First-principles data

Sm3GaO6 in Cmc21 was studied in r2SCAN meta-GGA (remark: with a line 88% as strong at 336 cm⁻¹), where its dominant Raman peak position (120–400 cm⁻¹ window) equals 234 cm^-1.